First-principles data

TiNb₂ (C2/m) / r²SCAN / formation energy relative to the convex hull: 53 meV per atom / cohesive energy of the solid: 5.80 eV per atom / density of states at the Fermi level: 1.24 per eV per atom / bare Sommerfeld coefficient: 8.76 mJ/(mol K²) / density: 7.31 g/cm³
Sr2FeReO6 (C2/m) / r²SCAN+U / formation energy relative to the convex hull: 0.0 meV per atom / density of states at the Fermi level: 0.22 per eV per atom / bare Sommerfeld coefficient: 5.1 mJ/(mol K²) / density: 6.85 g/cm³ / formation enthalpy with spin-orbit coupling: -2.483 eV per atom